Calculated properties

r²SCAN predicts that F1 Ge1 O4 P1 (Pnma) has a hole effective mass along the b axis of 1.6 m_0, a hole effective mass along c of 12 m_0 and a hole effective mass along a of 18 m_0.
r²SCAN+rVV10 predicts that Cl6 Fr1 Ta1 (C2/c) has a mh at 18° to the (001) plane normal of 5.1 m_0, a hole effective mass along the b axis of 12 m_0 and a hole effective mass at 18° from the a axis of 13 m_0.
r²SCAN gives Ag1 F5 In1 Li1 (C2/c) a mh at 17° to the (100) plane normal of 9.8 m_0.
r²SCAN+rVV10 predicts that C₄H₁₂AlN (P2₁/c) has a hole effective mass mh* normal to the (001) plane of 1.3 m_0 and a hole effective mass along a of 2.2 m_0.